First-principles data

According to r²SCAN+U+rVV10, indium vanadium bromide (InVBr₃) (R3̄c) has a magnetic moment of 0.00 μB per formula unit.